DFT results

When FeB-type manganese monoboride (Pnma) is calculated with r2SCAN with spin–orbit coupling, the spin magnetisation is 1.46 T. Measurements on MnB (Pnma) find a saturation moment per atom of 0.96 μB.
We ran r2SCAN meta-GGA on LaMnFeSi2 (I-4m2) and found that its formation energy is -0.5 eV per atom.
When tetragonal Cu₆Ba₂As₅ (I4/mmm) is calculated with r2SCAN meta-GGA, the plasma frequency is 4.08 eV, the rms Fermi velocity is 5.49 ×10⁵ m/s, the resistivity times mean free path is 16.7 ×10⁻¹⁶ Ω m², the lowest plasma frequency is 2.47 eV, the highest plasma frequency is 4.68 eV and the resistivity times mean free path along best axis is 12.9 ×10⁻¹⁶ Ω m².
We ran r2SCAN meta-GGA on monoclinic scandium oxyfluoride (P2₁/c) (T = 600 K) and found that its lattice thermal conductivity is 3.5 W/(m K), its isotopically pure lattice thermal conductivity is 3.5 W/(m K), its lattice thermal conductivity in 100 nm grains is 3.2 W/(m K), its lattice thermal diffusivity is 1.1 mm²/s, its isochoric heat capacity is 3.16 MJ/(m³ K) and its heat capacity weighted anharmonic linewidth percent of frequency is 4.3.
When Rb3Ag2PbCl9 (P-3m1) is calculated with r2SCAN+rVV10, the unscreened plasma energy of free electrons is 1.81 eV, the least unscreened plasma energy over polarisations is 1.59 eV, the lowest plasmon is 1.98 eV, the width of clear window above plasmon is 0.00 eV, the plasmonic quality −ε1/ε2 at 633 nm is 0.07 and the sunlight absorbed by an opaque piece is 74 %.
When FeCo2Pt3 (Cmmm) is calculated with r2SCAN meta-GGA, the electrons per atom (filled shells, Fe 3d) is 6.5, the band centre from the Fermi level (filled shells, Fe 3d) is -3.80 eV, the electrons per atom (filled shells, Co 3d) is 7.6, the band centre from the Fermi level (filled shells, Co 3d) is -2.81 eV, the electrons per atom (filled shells, Pt 5d) is 9.0 and the band centre from the Fermi level (filled shells, Pt 5d) is -3.85 eV.
We ran HSE06+D3(BJ) on trigonal Mo₃Se₂Te₄ (P3m1) and found that its calculated band gap is 0.7 eV.
We ran HSE06 hybrid DFT on monoclinic NH₄La(C₂O₄)(SO₄)·H₂O (P2₁/c) and found that its calculated band gap is 5.2 eV.
When LaCo3Si7 (R-3c) is calculated with r2SCAN meta-GGA, the unscreened plasma energy of free electrons is 1.76 eV, the least unscreened plasma energy over polarisations is 1.44 eV, the lowest plasmon is 17.69 eV, the sunlight absorbed by an opaque piece is 49 %, the daylight through a 10 nm film is 19 % and the width of hyperbolic range is 0.00 eV.
We ran r2SCAN meta-GGA on a substitutional Ru impurity at the Fe site in monoclinic FeCuI₄ (C2) (1 of 6 replaced) and found that its largest spin moment on one atom is 3.713 μB.
When SrAu3In3 (Pmmn) is calculated with r2SCAN meta-GGA, the mean on site force constant (Sr) is 43 N/m, the mean on site force constant (Au) is 78 N/m and the mean on site force constant (In) is 84 N/m.
We ran r2SCAN meta-GGA on Ti6O11(OH)2 (C2/m) and found that its energy above hull is 36 meV/atom, its cohesive energy is 6.28 eV/atom and its density is 3.25 g/cm³.
We ran r2SCAN+rVV10 on rhombohedral nitrogen oxide trifluoride (R3m) and found that its formation energy is -0.6 eV per atom.
When P21/c XeF4(10-2) on P63/mmc WS2(0001) is calculated with r2SCAN+rVV10 with HSE06 band edges, the valence offset (film less substrate) is -4.21 eV and the conduction offset (film less substrate) is -1.07 eV.
When Mg3Au4Ga2 (C2/m) is calculated with r2SCAN meta-GGA, the permittivity at 633 nm (ε1) is -17 and the permittivity at 633 nm (ε2) is 20.
We ran r2SCAN+U on monoclinic Fe₂YO₄ (C2/m) and found that its elastic constant (C44) is 78.2 GPa, its elastic constant (C55) is 74.8 GPa, its elastic constant (C66) is 56.2 GPa, its elastic constant (C15) is 8.0 GPa, its elastic constant (C25) is -5.6 GPa and its elastic constant (C35) is -6.3 GPa.
When CoSbP (P21/c) is calculated with r2SCAN meta-GGA, the electron mass (at 10° from c) is 0.47 m_e, the electron mass (at 10° from the normal to the bc plane) is 1.3 m_e and the electron mass (along b) is 3.3 m_e.
When tetragonal GaInLi₂S₄ (I4̄) is calculated with r2SCAN shifted to the HSE06 gap, the onset of direct absorption at 1 per μm is 3.74 eV, the calculated onset above band gap is 0.06 eV, the onset of direct absorption at 10 per μm is 4.31 eV, the direct absorption at 589 nm is 0.00 per μm and the efficiency of an ideal solar cell 0.5 μm thick by direct absorption is 0.5 %.
When triclinic C₁₈H₃₂Cl₂N₁₂O₄Zn (P1̄) is calculated with r2SCAN+rVV10, the mean Bader basin volume (Zn) is 9.4 Å³, the mean Bader basin volume (C) is 10.5 Å³, the mean Bader basin volume (O) is 19.3 Å³, the mean Bader basin volume (N) is 13.6 Å³, the mean Bader basin volume (H) is 4.5 Å³ and the mean Bader basin volume (Cl) is 33.7 Å³.
When tetragonal Co₄EuAs₃ (P4/mmm) (at the lattice parameters of EuCo₄P₃) is calculated with PBEsol+SOC, the net magnetic moment is 0.9 μB per atom.
When rhombohedral CuSbI (R3̄m) is calculated with r2SCAN+rVV10, the net magnetic moment is 0.0 μB per atom.
We ran r2SCAN+rVV10 on triclinic C₄H₅BrClN₃ (P1̄) (under biaxial strain of +1.5% in the (001) plane) and found that its mean electron effective mass is 3.41 electron masses.
We ran r2SCAN+D3(BJ) on the tetragonal CuAg₂Mg (100) surface (I4/mmm) (10.0 Å thick layer) and found that its work function is 4.0 eV.
We ran HSE06 hybrid DFT on the α-stannous tungstate (110) surface (O-terminated, with O, O, W and O beneath, from the bulk band edges) and found that its surface ionization energy is 6.3 eV.